DFT results

Q: What does PET-OMat-S (machine-learned potential) give for Ge1 Ni1 V1 (P-6m2)?
A: The unit cell volume (3 atoms) is 38.99 Å³ and the volume per atom is 13.00 Å³.

Task: estimate the PET-OMat-S (machine-learned potential) result for Be1 Se2 Sn1 (R-3m).
Answer: volume of the conventional unit cell (hexagonal axes, Z = 3) 248.8 Å³ and volume per atom 20.73 Å³